When BeGeN2 [Pna2_1] is calculated with HSE06, the formation energy is -0.69 eV per atom.
We ran r²SCAN+rVV10 on lanthanum gallium bismuth oxide (La4GaBiO) [Cmcm] and found that its quadrupole coupling size (Bi) is 133 MHz, its highest NQR line (Bi) is 21.9 MHz, its field gradient Vzz (O) is 0.09 ×10²¹ V/m², its field gradient's asymmetry (O) is 0.29, its quadrupole coupling size (O) is 0.053 MHz and its highest NQR line (O) is 0.016 MHz.
We ran HSE06 on monoclinic Sr2ScSbO6 and found that its computed band gap is 5.71 eV.
When the (101) surface plane of praseodymium iron germanide (PrFeGe3) [I4mm] (outermost layer Pr, subsurface Ge) is calculated with r2SCAN, the work function is 2.55 eV.
When a cubic GaP(110)/tetragonal ZnSiAs2(110) stack is calculated with HSE06 (remark: not checked against measurements), the valence offset (film less substrate) is -0.39 eV and the conduction offset (film less substrate) is 0.13 eV.
We ran r²SCAN+D3 on cubic Laves phase lanthanum dialuminide and found that its volume is 22.0 Å³ per atom.
When Si3B22C4 [P1] is calculated with r2SCAN, the magnetic moment is 0.00 μB per atom.
When Pd4GeSe8 [R-3m] is calculated with r2SCAN, the interband ε2 (0.5 eV) is 30, the interband ε2 (0.75 eV) is 22, the interband ε2 (1 eV) is 20, the interband ε2 (1.25 eV) is 23, the interband ε2 (1.5 eV) is 27 and the interband ε2 (2 eV) is 22.